First-principles data

Task: estimate the PET-OMat-S (machine-learned potential) result for SrCaSiGeN2 (Pm).
Answer: unit-cell volume 203.5 Å³, number of formula units Z 2 and volume per atom 16.96 Å³

Task: estimate the r²SCAN+rVV10 result for calcium indate (Fd-3m).
Answer: unit-cell volume 792.4 Å³ and number of formula units Z 8

Q: What does AM05 give for Na2HgGeSe4 (I-42m)?
A: The unit-cell volume (16 atoms) is 397.3 Å³.

Task: estimate the r²SCAN result for Si (Ia-3).
Answer: unit-cell volume 293.2 Å³ and number of atoms in the cell 16

Task: estimate the GGA-PBEsol result for Pb2Sn2SeSTe2 (P2/m).
Answer: unit-cell volume 232.0 Å³, number of formula units Z 1 and volume per atom 29.01 Å³

Q: What does GGA-PBEsol give for chalcopyrite magnesium silicon phosphide?
A: The unit-cell volume is 331.3 Å³ and the number of formula units Z is 4.

Q: What does GGA-PBEsol give for ordered Cd0.5Hg0.5In4Sb4Se (Cm)?
A: The unit-cell volume is 1343 Å³ and the number of atoms in the cell is 40.

Task: estimate the MACE-MPA-0+D3(BJ) (machine-learned potential) result for MgAl2Se2S2 (C2).
Answer: unit-cell volume (14 atoms) 317.9 Å³

Q: What does optB88-vdW give for CoAlCl6 (C2/m)?
A: The unit-cell volume is 679.1 Å³, the number of formula units Z is 4 and the volume per atom is 21.22 Å³.

Q: What does r²SCAN+U give for MnV(BO3)2 (P-1)?
A: The unit-cell volume (10 atoms) is 93.50 Å³.

Q: What does OFR2 give for TaCu2In (Fm-3m)?
A: The unit-cell volume is 241.3 Å³ and the number of formula units Z is 4.

Q: What does r²SCAN give for Ca3HgZn2Al10Te20 (P1)?
A: The unit-cell volume is 1155 Å³, the number of atoms in the cell is 36 and the volume per atom is 32.08 Å³.

Task: estimate the MACE-MPA-0 (machine-learned potential) result for gallium nitride (P42/mnm).
Answer: unit-cell volume (Z = 4) 97.14 Å³ and volume per atom 12.14 Å³

Task: estimate the r²SCAN result for SrPdAs (P63/mmc).
Answer: unit-cell volume 142.3 Å³, number of formula units Z 2 and volume per atom 23.72 Å³

Q: What does PET-OMat-S (machine-learned potential) give for HfTa2Ge4Si2 (P2)?
A: The unit-cell volume is 146.8 Å³ and the number of formula units Z is 1.

Task: estimate the r²SCAN result for Pb6CdTeO10 (C2221).
Answer: unit-cell volume 1225 Å³ and number of atoms in the cell 72

Q: What does EAM (force field) give for Co4PdNi3 (C2/m)?
A: The unit-cell volume is 186.0 Å³ and the number of formula units Z is 2.

Task: estimate the r²SCAN result for ordered ZnS0.5Se0.5 (Pmn21).
Answer: unit-cell volume (8 atoms) 167.7 Å³

Task: estimate the r²SCAN result for ordered MgS0.25Se0.25Te0.5 (P3m1).
Answer: unit-cell volume (8 atoms) 230.2 Å³

Q: What does r²SCAN+rVV10 give for SrMgAg2Zn2 (P-3m1)?
A: The unit-cell volume (6 atoms) is 127.9 Å³.

Task: estimate the HSE06 result for wurtzite zinc sulfide (P63mc).
Answer: unit-cell volume (4 atoms) 79.93 Å³

Task: estimate the MACE-MPA-0 (machine-learned potential) result for NbReSi (P-62m).
Answer: unit-cell volume 134.8 Å³ and number of atoms in the cell 9

Task: estimate the r²SCAN result for AuBe (P213).
Answer: unit-cell volume (Z = 4) 103.0 Å³

Q: What does r²SCAN+rVV10 give for Ba2InGaSe5 (Cmc21)?
A: The unit-cell volume (Z = 4) is 1026 Å³.